{"formula": "HfZrO4", "sg": "P21/c", "xc": "PBEsol", "relative energy E_rel (reference: P-4m2 structure) [meV atom⁻¹]": 29.40}